DFT results

* BaGa₃Mn (No. 221): DFT-r2SCAN energy above hull 81 meV/atom, cohesive energy 3.12 eV/atom, states at Fermi level 0.09 per eV per atom, unenhanced Sommerfeld coefficient 1.05 mJ/(mol K²), density 5.95 g/cm³
* CaNbRh₂ (No. 123): DFT-r2SCAN energy above hull 0.0 meV/atom, cohesive energy 5.30 eV/atom, states at Fermi level 0.80 per eV per atom, unenhanced Sommerfeld coefficient 7.56 mJ/(mol K²), density 7.65 g/cm³
* Ag₂Au₉Ba (No. 166): DFT-r2SCAN energy above hull 46 meV/atom, cohesive energy 3.44 eV/atom, states at Fermi level 0.27 per eV per atom, unenhanced Sommerfeld coefficient 7.7 mJ/(mol K²), density 14.34 g/cm³, formation energy with spin-orbit coupling -0.232 eV/atom
* AgCRhY₂ (No. 123): DFT-r2SCAN energy above hull 45 meV/atom, cohesive energy 5.36 eV/atom, states at Fermi level 0.28 per eV per atom, unenhanced Sommerfeld coefficient 3.35 mJ/(mol K²), density 6.89 g/cm³
* FeRh₅Ti₄ (No. 123): DFT-r2SCAN energy above hull 69 meV/atom, cohesive energy 5.75 eV/atom, states at Fermi level 0.86 per eV per atom, unenhanced Sommerfeld coefficient 20.4 mJ/(mol K²), density 8.76 g/cm³
* CaGeSn (No. 156): DFT-r2SCAN energy above hull 41 meV/atom, cohesive energy 3.59 eV/atom, states at Fermi level 0.08 per eV per atom, unenhanced Sommerfeld coefficient 0.54 mJ/(mol K²), density 4.78 g/cm³, formation energy with spin-orbit coupling -0.514 eV/atom
* FeIn₂O₆Pb (No. 146): r2SCAN+U energy above hull 104 meV/atom, states at Fermi level 0.14 per eV per atom, unenhanced Sommerfeld coefficient 3.3 mJ/(mol K²), density 7.63 g/cm³, formation energy with spin-orbit coupling -1.561 eV/atom
* Hf2FeP (P21/m): DFT-r2SCAN energy above hull 112 meV/atom, cohesive energy 5.97 eV/atom, states at Fermi level 0.40 per eV per atom, unenhanced Sommerfeld coefficient 3.76 mJ/(mol K²), density 11.18 g/cm³, formation energy with spin-orbit coupling -0.775 eV/atom
* HfPdPtZn (No. 119): DFT-r2SCAN energy above hull 56 meV/atom, cohesive energy 5.26 eV/atom, states at Fermi level 0.23 per eV per atom, unenhanced Sommerfeld coefficient 2.16 mJ/(mol K²), density 14.28 g/cm³, formation energy with spin-orbit coupling -0.847 eV/atom
* CoLa₆PdRh₂ (No. 146): DFT-r2SCAN energy above hull 83 meV/atom, cohesive energy 4.80 eV/atom, states at Fermi level 0.76 per eV per atom, unenhanced Sommerfeld coefficient 17.8 mJ/(mol K²), density 6.85 g/cm³
* Au₁₀CaSr (No. 47): DFT-r2SCAN energy above hull 3 meV/atom, cohesive energy 3.63 eV/atom, states at Fermi level 0.30 per eV per atom, unenhanced Sommerfeld coefficient 8.6 mJ/(mol K²), density 13.83 g/cm³, formation energy with spin-orbit coupling -0.468 eV/atom
* FeSi₂Zr (No. 62): DFT-r2SCAN energy above hull 85 meV/atom, cohesive energy 5.48 eV/atom, states at Fermi level 0.21 per eV per atom, unenhanced Sommerfeld coefficient 1.96 mJ/(mol K²), density 5.94 g/cm³
* Ag₄CaGa₂ (No. 166): DFT-r2SCAN energy above hull 98 meV/atom, cohesive energy 2.91 eV/atom, states at Fermi level 0.34 per eV per atom, unenhanced Sommerfeld coefficient 5.60 mJ/(mol K²), density 7.35 g/cm³
* BeCdZr (No. 63): DFT-r2SCAN energy above hull 7 meV/atom, cohesive energy 3.71 eV/atom, states at Fermi level 0.36 per eV per atom, unenhanced Sommerfeld coefficient 2.52 mJ/(mol K²), density 6.76 g/cm³
* Ca₃Pt₃Zn (No. 63): DFT-r2SCAN energy above hull 7 meV/atom, cohesive energy 4.49 eV/atom, states at Fermi level 0.34 per eV per atom, unenhanced Sommerfeld coefficient 5.60 mJ/(mol K²), density 8.44 g/cm³, formation energy with spin-orbit coupling -0.916 eV/atom
* CaC2-type cerium dicarbide (CeC2): DFT-r2SCAN energy above hull 0.0 meV/atom, cohesive energy 6.71 eV/atom, states at Fermi level 0.66 per eV per atom, unenhanced Sommerfeld coefficient 4.65 mJ/(mol K²), density 5.87 g/cm³; vs lab value: density = 5.47 g/cm³